Computed values

According to r2SCAN+U, Ba3ZnFe2O9 (P-3m1) has an ε$_2$ at 3 eV excluding the intraband (Drude) term of 9.3 and an ε$_2$ at 5 eV excluding the intraband (Drude) term of 2.0.
According to r2SCAN, ZrNiSi (P21/m) has an ε$_2$ at 3 eV excluding the intraband (Drude) term of 16 and an ε$_2$ at 5 eV excluding the intraband (Drude) term of 9.9.
At the r2SCAN level, Y$_4$S$_3$ (C2/m) shows an ε$_2$ at 3 eV excluding the intraband (Drude) term of 4.2 and an ε$_2$ at 5 eV excluding the intraband (Drude) term of 3.1.
At the r2SCAN level, Pd$_5$AgGe$_2$ (Immm) shows an ε$_2$ at 0.5 eV excluding the intraband (Drude) term of 74, an ε$_2$ at 0.75 eV excluding the intraband (Drude) term of 49, an ε$_2$ at 1 eV excluding the intraband (Drude) term of 39, an ε$_2$ at 1.25 eV excluding the intraband (Drude) term of 29, an ε$_2$ at 1.5 eV excluding the intraband (Drude) term of 22 and an ε$_2$ at 2 eV excluding the intraband (Drude) term of 17.
According to r2SCAN, Mg$_{12}$InSn$_3$ (P4/mmm) has an ε$_2$ at 3 eV excluding the intraband (Drude) term of 12 and an ε$_2$ at 5 eV excluding the intraband (Drude) term of 1.7.